the study of adsorption in HSE06+D4 (starting from r²SCAN's structures) run on AgCu2TaSe4 in P-42m, (001) surface, slab: large finished: HSE06-D4 adsorption energy of CO = -0.90 eV